[r²SCAN] intermetallic CrPd2Pt in P4/mmm: elastic stiffness constant C11 = 247 GPa, elastic stiffness constant C12 = 156 GPa, elastic stiffness constant C13 = 160 GPa, elastic stiffness constant C33 = 248 GPa, elastic stiffness constant C44 = 92.0 GPa, elastic stiffness constant C66 = 95.1 GPa